Calculated properties

Formula	Space group	Method	Gap slope with pressure [meV/GPa]	Computed gap slope with log volume [eV]	Computed least direct gap slope with log volume [eV]	Log moment slope with log volume	Hydrostatic bulk modulus [GPa]
Ag$_5$Cr$_2$F$_{12}$	C2/m, no. 12	r2SCAN+U	-12.0	0.65	0.32	0.08	53.7